DFT results

r2SCAN+rVV10 predicts that amorphous Hf82Lu18 oxynitride with 50% N (remark: a learned potential made the glass) has a dens. of 10.0 g cm⁻³.

DFT (r2SCAN) gives Ti3Pt3Pb2Si (P3m1, no. 156) a mass per unit volume of 11.12 g cm⁻³, a mean nearest-neighbour (NN) spacing of 2.582 Å, an a-axis length of 4.321 Å, a c-axis lattice parameter of 10.82 Å and a mean bond length between the Pb site and its 4 nearest neighbours of 2.720 Å.

DFT (r2SCAN) predicts that Ga2AlNAs2 (Cm, no. 8) has a mass per unit volume of 5.018 g cm⁻³, a mean nearest-neighbour (NN) spacing of 2.111 Å, an a-axis length of 12.36 Å, a unit cell dimension b of 3.741 Å, a c-axis lattice parameter of 5.197 Å and a conventional unit cell angle β of 114.6 degrees.

DFT (r2SCAN) predicts that VTlH (P-1) has a mass per unit volume of 9.16 g cm⁻³, an E_compound − E_competing phases of 65 meV atom⁻¹, a cohesive energy (E_coh) of 3.15 eV atom⁻¹ and a Fermi-level density of states of 0.28 per eV per atom.